Simulation summary

Compound & Space group & System & Functional & Result & observed \\
\hline
Zr3RhAl3Ge2 & P-62m & - & r2SCAN meta-GGA & 400–700 nm absorption cross section per volume of a sphere in water in the small-particle limit 12 μm²/μm³; 700–1350 nm absorption cross section per volume of a sphere in water in the small-particle limit 4.5 μm²/μm³ & - \\
Sr2Sn(OH)8 & P21/c & - & r2SCAN meta-GGA & u_rms(O) along a at 298 K 0.105 Å; O rms displacement from equilibrium along b, ⟨u_b²⟩^(1/2), at 298 K 0.108 Å; u_rms,∥c(O, 298 K) 0.110 Å; u_rms(H) along a at 298 K 0.153 Å; H rms displacement from equilibrium along b, ⟨u_b²⟩^(1/2), at 298 K 0.174 Å; u_rms,∥c(H, 298 K) 0.170 Å & - \\
LaSnSb & Cmcm & 119Sn Mössbauer spectrum & r²SCAN+rVV10 & Sn Mössbauer isomer shift with respect to CaSnO3 or SnO2 2.24 mm/s; Sn quadrupole splitting 1.41 mm/s; Vzz at the Sn nucleus -17.0 ×10²¹ V/m²; tin electric field gradient (EFG) asymmetry parameter 0.01 & - \\
monoclinic Na2CoGeO4 (011) surface & Pc & outermost layer half a layer of Na, subsurface O, from the bulk band edges & r²SCAN+U & surface electron affinity (EA) 3.09 eV & - \\
orthorhombic AlRuGa & Cmcm & - & DFT (PBEsol) & calculated energy gap 0.00 eV & - \\
AgSbSBr2 & Cmcm & - & r²SCAN+rVV10 & volume per atom 25.5 Å3/atom & - \\
tetragonal ScPt9Al2 & P4/mmm & - & r2SCAN meta-GGA & imaginary part of the interband dielectric function at 0.5 eV 25; imaginary part of the interband dielectric function at 0.75 eV 47; imaginary part of the interband dielectric function at 1 eV 34; imaginary part of the interband dielectric function at 1.25 eV 27; imaginary part of the interband dielectric function at 1.5 eV 23; imaginary part of the interband dielectric function at 2 eV 32 & - \\
monoclinic As2Se3 & P21/c & F on Se's site, site 4e at 0.13 0.62 0.6, in the growth that favours it most & r²SCAN+rVV10 with HSE06 band edges & defect formation energy E^f for a mid-gap Fermi level 1.18 eV & - \\
orthorhombic Ca3Pt & Pnma & - & r2SCAN meta-GGA & 3d-projected local density of states at the Fermi level per eV per calcium atom 0.43; 5d-projected local density of states at the Fermi level per eV per platinum atom 0.10 & - \\
trigonal GeSiO4 & P3121 & O_i center & r²SCAN with HSE06 band edges & PL band width W(300 K) for hole capture by the -1 state 0.88 eV & - \\
triclinic Ra2Te3 & P-1 & - & r²SCAN+rVV10 & volume per atom 44.4 Å3/atom & - \\
trigonal BaSrGa4O8 & P-31m & - & r2SCAN meta-GGA & modulus of the strontium nuclear quadrupole coupling e²Qq/h 58.9 MHz; max. NQR freq. (Sr) 9.81 MHz; Vzz at the Ga nucleus 1.49 ×10²¹ V/m²; gallium electric field gradient (EFG) asymmetry parameter 0.00; modulus of the gallium nuclear quadrupole coupling e²Qq/h 6.16 MHz; max. NQR freq. (Ga) 3.08 MHz & - \\
ZrS3 & P21/m & - & r²SCAN+rVV10 & first moment of the normalized zirconium partial phonon density of states 191 cm-1; first moment of the normalized sulfur partial phonon density of states 257 cm-1 & - \\
monoclinic Ba2Y2O5 & C2/m & N_i center & r2SCAN meta-GGA & N-induced change in net cell magnetic moment (one atom added) 1 μ_B & - \\
tetragonal WSi2 & I4/mmm & - & revPBE & unit cell dimension a 3.239 Å; cell parameter along the c axis 7.889 Å & a = 3.21 Å (MoSi2 type) \\
CsCl-type strontium sulfide & - & holes & r²SCAN+SOC & thermopower S with 1e+18 carriers/cm³ at 600 K 631 uV/K; thermopower S with 1e+19 carriers/cm³ at 600 K 434 uV/K; thermopower S with 1e+20 carriers/cm³ at 600 K 242 uV/K; thermopower S with 1e+21 carriers/cm³ at 600 K 96 uV/K & - \\